Computed values

Calculations on PbZrO3 (R-3) with HSE06 yield a calculated direct band gap of 4.64 eV, a calculated band gap in the presence of spin-orbit coupling of 3.63 eV and a calculated lowest direct energy gap with spin–orbit effects of 3.96 eV.
With r2SCAN+rVV10, we obtain for Fr₂P₂S₆ (Immm) a calculated direct band gap of 2.22 eV, a calculated band gap in the presence of spin-orbit coupling of 2.19 eV and a calculated lowest direct energy gap with spin–orbit effects of 2.22 eV.